Formula  Space group  Functional  Remark  Ga₂SeTe₂–Ga₂SeS₂ mixing energy (Imm2 endmembers as reference) [meV/atom]
Ga2SeTeS  Cc  hybrid DFT (HSE06)  doubtful: it includes the strain energy of another functional's geometry  20.64